formula & symmetry & functional & E$_f$ [eV atom⁻¹] \\
\hline
AgCuCdSnSe$_2$S$_2$ & P1 & LDA & -0.37 \\
La2Co2Sn & C2/c & r2SCAN & -0.29 \\